Calculated properties

| Formula | Space group | Theory | Result |
|---|---|---|---|
| NaYbGeO₄ | Pnma, No. 62 | DFT (r2SCAN) | local magnetic moment on Yb 0.95 Bohr magnetons |
| (NH₄)₂RuCl₆ | Fm3̄m, No. 225 | r²SCAN+rVV10 | local magnetic moment on Ru 1.35 Bohr magnetons; local magnetic moment on Cl 0.05 Bohr magnetons |
| ThCr2Si2-type KNi₂Se₂ | - | DFT (r2SCAN) | local magnetic moment on Ni 0.97 Bohr magnetons; local magnetic moment on Se 0.15 Bohr magnetons |
| TiNiP | P6̄2m, No. 189 | DFT (r2SCAN) | local magnetic moment on Ti 0.27 Bohr magnetons; local magnetic moment on Ni 0.09 Bohr magnetons |
| potassium hexafluororhenate(IV) | P4₂/mnm, No. 136 | DFT (r2SCAN) | local magnetic moment on Re 1.49 Bohr magnetons |
| LaY₂Sn | P4/mmm, No. 123 | DFT (r2SCAN) | local magnetic moment on La 0.27 Bohr magnetons; local magnetic moment on Y 0.35 Bohr magnetons; local magnetic moment on Sn -0.03 Bohr magnetons |
| HfNb2Co9 | R-3m | DFT (r2SCAN) | local magnetic moment on Hf -0.33 Bohr magnetons; local magnetic moment on Nb 0.05 Bohr magnetons |
| SrNiUS₄ | P2₁/m, No. 11 | DFT (r2SCAN) | local magnetic moment on Ni -0.59 Bohr magnetons; local magnetic moment on U 1.83 Bohr magnetons |
| TiHg₂Cd | P4/mmm, No. 123 | DFT (r2SCAN) | local magnetic moment on Ti 1.28 Bohr magnetons |
| VNi₁₄Cu | P4/mmm, No. 123 | DFT (r2SCAN) | local magnetic moment on V -0.66 Bohr magnetons |
| Pd₃Pt₂Au₂ | P1̄, No. 2 | DFT (r2SCAN) | local magnetic moment on Pt 0.24 Bohr magnetons; local magnetic moment on Au 0.03 Bohr magnetons |
| NiPd2Pt | P4mm | DFT (r2SCAN) | local magnetic moment on Ni 1.11 Bohr magnetons; local magnetic moment on Pt 0.39 Bohr magnetons |
| KNaCuSi4O10 | P-1 | DFT (r2SCAN) | local magnetic moment on Cu 0.72 Bohr magnetons |
| Ti₂W₂Mn | I4/mmm, No. 139 | DFT (r2SCAN) | local magnetic moment on Ti -0.48 Bohr magnetons; local magnetic moment on W 0.04 Bohr magnetons; local magnetic moment on Mn 3.03 Bohr magnetons |
| KScPuBr₆ | P3̄1c, No. 163 | r²SCAN+rVV10 | local magnetic moment on Sc 0.22 Bohr magnetons; local magnetic moment on Pu 5.34 Bohr magnetons |
| K₂MnCl₂F₄ | I4/mmm, No. 139 | r²SCAN+U | local magnetic moment on Mn 2.58 Bohr magnetons; local magnetic moment on Cl -0.05 Bohr magnetons |